{"formula": "LuMo3B8", "sg": "P6/mmm", "xc": "r2SCAN meta-GGA", "density [g/cm^3]": 8.31, "energy relative to the most stable decomposition products [meV/atom]": 102, "cohesive energy per atom [eV atom⁻¹]": 6.36, "electronic density of states at the Fermi level N(E_F) [per eV per atom]": 0.36}
{"formula": "La3Y2Pb3", "sg": "P63/mcm", "xc": "r2SCAN meta-GGA", "density [g/cm^3]": 7.63, "energy relative to the most stable decomposition products [meV/atom]": 11, "cohesive energy per atom [eV atom⁻¹]": 4.30, "electronic density of states at the Fermi level N(E_F) [per eV per atom]": 0.57}
{"formula": "SiH3F3·H2O", "sg": "P21, No. 4", "xc": "r2SCAN meta-GGA", "density [g/cm^3]": 1.61, "energy relative to the most stable decomposition products [meV/atom]": 191, "cohesive energy per atom [eV atom⁻¹]": 3.65}
{"formula": "Hf3B2N2", "sg": "P-6m2", "xc": "r2SCAN meta-GGA", "density [g/cm^3]": 12.76, "cohesive energy per atom [eV atom⁻¹]": 7.36, "electronic density of states at the Fermi level N(E_F) [per eV per atom]": 0.203}
{"formula": "HfTaC2", "sg": "P4/mmm, No. 123", "xc": "r2SCAN meta-GGA", "density [g/cm^3]": 13.59, "energy relative to the most stable decomposition products [meV/atom]": 27, "cohesive energy per atom [eV atom⁻¹]": 8.29, "electronic density of states at the Fermi level N(E_F) [per eV per atom]": 0.26, "measured": "Ta0.5Hf0.5C (alloy, rock salt, Fm-3m): density = 13.6 g/cm³ (X-ray diffraction)"}
{"formula": "Ge5As2S5", "sg": "P3m1, No. 156", "xc": "DFT (PBE)", "density [g/cm^3]": 4.29, "energy relative to the most stable decomposition products [meV/atom]": 60, "cohesive energy per atom [eV atom⁻¹]": 3.51}
{"formula": "BaCdSi", "sg": "P63/mmc, No. 194", "xc": "r2SCAN meta-GGA", "density [g/cm^3]": 5.15, "energy relative to the most stable decomposition products [meV/atom]": -6, "cohesive energy per atom [eV atom⁻¹]": 3.03, "electronic density of states at the Fermi level N(E_F) [per eV per atom]": 0.12}
{"formula": "NiScF6", "sg": "R-3, No. 148", "xc": "r2SCAN+U", "density [g/cm^3]": 3.48, "energy relative to the most stable decomposition products [meV/atom]": 31}
{"formula": "LiVCl3", "sg": "P-31m, No. 162", "xc": "r2SCAN+U+rVV10", "density [g/cm^3]": 2.77, "energy relative to the most stable decomposition products [meV/atom]": 34}
{"formula": "half-Heusler MnNiSb", "xc": "r2SCAN meta-GGA", "density [g/cm^3]": 7.65, "energy relative to the most stable decomposition products [meV/atom]": -120, "cohesive energy per atom [eV atom⁻¹]": 3.86, "electronic density of states at the Fermi level N(E_F) [per eV per atom]": 0.29, "measured": "density = 7530 kg/m³ (C1_b half-Heusler)"}
{"formula": "MgNi2Sn2", "sg": "P-3m1, No. 164", "xc": "r2SCAN meta-GGA", "density [g/cm^3]": 7.31, "cohesive energy per atom [eV atom⁻¹]": 3.75, "electronic density of states at the Fermi level N(E_F) [per eV per atom]": 0.22}
{"formula": "PbOsO3", "sg": "P-1", "xc": "r2SCAN meta-GGA", "density [g/cm^3]": 8.86, "cohesive energy per atom [eV atom⁻¹]": 4.97}
{"formula": "CuPt-ordered In0.5Al0.5P", "xc": "DFT (PBEsol)", "density [g/cm^3]": 3.709, "average nearest-neighbor distance ⟨d_NN⟩ [Å]": 2.407, "cell parameter a [Å]": 4.009, "unit cell dimension c [Å]": 19.66, "mean bond length between the Al site and its 4 nearest neighbours [Å]": 2.404}
{"formula": "CoPtF6", "sg": "R-3, No. 148", "xc": "r2SCAN meta-GGA", "density [g/cm^3]": 6.23, "energy relative to the most stable decomposition products [meV/atom]": -93, "cohesive energy per atom [eV atom⁻¹]": 3.80, "measured": "density = 6.09 g/cm³ (LiSbF6 type, powder)"}
{"formula": "Ni4B3N3", "sg": "P3m1", "xc": "r2SCAN meta-GGA", "density [g/cm^3]": 6.52, "energy relative to the most stable decomposition products [meV/atom]": 162, "cohesive energy per atom [eV atom⁻¹]": 5.82, "electronic density of states at the Fermi level N(E_F) [per eV per atom]": 0.45}
{"formula": "Cu2ZnTiS4", "sg": "Pma2, No. 28", "xc": "r2SCAN meta-GGA", "density [g/cm^3]": 3.69, "energy relative to the most stable decomposition products [meV/atom]": 39, "cohesive energy per atom [eV atom⁻¹]": 4.12}